Simulation summary

monoclinic Sm<sub>4</sub>N<sub>2</sub>S<sub>3</sub> (C2/m), T = 300 K
functional: r2SCAN
phonon frequency below which 50% of the heat is carried: 56 1/cm
phonon frequency below which 90% of the heat is carried: 117 1/cm

trigonal TiTa<sub>2</sub>Ru<sub>6</sub>Al<sub>3</sub> (P-3m1), W-on-Ta substitution (W<sub>Ta</sub>), 25% W substitution
functional: vdW-DF3-opt2
mean density of states in a window of roughly ±0.4 eV centred on E<sub>F</sub>: 0.351 states/eV per atom

orthorhombic FeNi<sub>2</sub>Cu (Pmmm)
functional: r2SCAN
position of the reflectivity dip: 610 nm
reflectance at the dip minimum: 61 %

monoclinic Zn<sub>2</sub>SSe (Cm), +0.5% uniaxial deformation along [100]
functional: PBEsol
hole effective mass m<sub>h</sub>* harmonically averaged over directions: 0.352 mₑ
strain energy per atom: 0.114 meV per atom
σ (uniaxial, tension positive): 0.422 GPa